DFT results

rhombohedral CaRuF6 (R-3) by r2SCAN -> NN Ru–F separation 1.92 Å, NN Ca–F separation 2.26 Å
orthorhombic Cu3Sn (Cmcm) by r2SCAN -> nearest-neighbour spacing d(Cu–Cu) 2.55 Å, NN Cu–Sn separation 2.70 Å
trigonal TeS2 (P-3m1) by r2SCAN+rVV10 -> NN Te–S separation 2.68 Å
monoclinic LaMn4B4 (P2/c) by r2SCAN -> nearest-neighbour spacing d(B–B) 1.73 Å, NN Mn–B separation 2.08 Å, NN La–B separation 2.81 Å